1. CaCu4In [F-43m]: rev-vdW-DF2 computed band gap 0.00 eV
2. Li7MnTa8O24 [C2/m]: DFT (r2SCAN) computed band gap 0.25 eV
3. BaN [Cmmm]: hybrid DFT (HSE06) computed band gap 0.00 eV
4. Cs2Na2OIBr [I4mm]: hybrid DFT (HSE06) computed band gap 2.79 eV
5. Cu<sub>2</sub>RhPt [Cmmm], keeping the PtAgCu<sub>2</sub> lattice: DFT-PBEsol computed band gap 0.00 eV
6. SnNi<sub>5</sub>Ge [P4/mmm]: hybrid DFT (HSE06) computed band gap 0.00 eV
7. BiGeSbO6 [P312]: hybrid DFT (HSE06) computed band gap 3.74 eV
8. C<sub>8</sub>H<sub>4</sub>I<sub>2</sub>O<sub>2</sub> [C2/c]: DD-r2SCANH+SOC computed band gap 5.74 eV
9. KLi2AcBi2 [P-3m1]: hybrid DFT (HSE06) computed band gap 1.05 eV
10. Rb3LiNb4(PO4)8 [P1]: hybrid DFT (HSE06) computed band gap 4.39 eV
11. La<sub>5</sub>Te<sub>7</sub> [P-1]: r2SCAN+rVV10 computed band gap 0.00 eV
12. Sn<sub>4</sub>C<sub>2</sub>PSe [Amm2]: HSE12 computed band gap 0.00 eV